- L10 FePd (P4/mmm): r2SCAN meta-GGA vibrational entropy (50 K) 5.2 J/(mol K), vibrational entropy (100 K) 21.0 J/(mol K), vibrational entropy (200 K) 48.0 J/(mol K), vibrational entropy (298 K) 66.2 J/(mol K), vibrational entropy (600 K) 100.0 J/(mol K), vibrational entropy (1000 K) 125.4 J/(mol K)
- MgZrZn (I4mm): r2SCAN meta-GGA energy above hull 66 meV/atom, cohesive energy 3.11 eV/atom, states at Fermi level 0.53 per eV per atom, unenhanced Sommerfeld coefficient 3.78 mJ/(mol K²), density 5.17 g/cm³
- Sc4AgGa3 (P4/mmm): r2SCAN meta-GGA energy above hull 28 meV/atom, cohesive energy 4.01 eV/atom, states at Fermi level 0.58 per eV per atom, unenhanced Sommerfeld coefficient 11.04 mJ/(mol K²), density 5.42 g/cm³
- Ta2Nb4In3C3 (C2/c): r2SCAN meta-GGA energy above hull 15 meV/atom, cohesive energy 6.48 eV/atom, states at Fermi level 0.42 per eV per atom, unenhanced Sommerfeld coefficient 11.8 mJ/(mol K²), density 9.81 g/cm³, formation energy with spin-orbit coupling -0.511 eV/atom